Computed values

amorphous Ge-Te-Se (33 at.% Te and 17 at.% Se, balance Ge) by r2SCAN+rVV10 (remark: a learned potential made the glass; its conductivities tend to be high) → Cahill-Pohl minimum thermal conductivity at 300 K 0.33 W/(m K), Cahill-Pohl minimum thermal conductivity at high temperature 0.34 W/(m K), longitudinal speed of sound 2.72 km/s, transverse speed of sound 1.51 km/s
monoclinic Au4InSn5 [C2/m], silver dopant on a gold site (Ag_Au) (next to 2 In and 4 Sn), 1/20 substitution by PET-OMat-S (machine-learned potential) → substitution energy 0.56 eV
SrFeTeO6 [C2] by HSE06 → computed band gap 1.61 eV
monoclinic Ba2Mg2As2O [C2/m], conduction electrons by HSE06+SOC → Seebeck coefficient at 600 K (doping 1e+18 per cm³) -468 μV/K, Seebeck coefficient at 600 K (doping 1e+19 per cm³) -274 μV/K, Seebeck coefficient at 600 K (doping 1e+20 per cm³) -108 μV/K
Mg2HfTiO6 [R3], -0.75% uniaxial strain along [0001] by r2SCAN-L → volume 10.7 Å³/atom
monoclinic CuPd2F6 [C2/c] by r2SCAN+rVV10 → formation energy -1.41 eV/atom
monoclinic BaCaMnF7 [P21/c] by r2SCAN+U → mean Bader charge (Ba) 1.76 e, mean Bader charge (Ca) 1.69 e, mean Bader charge (Mn) 2.03 e, mean Bader charge (F) -0.78 e
RuRhAl2 [Fm-3m] by r2SCAN → states at the Fermi level 0.25 per eV per atom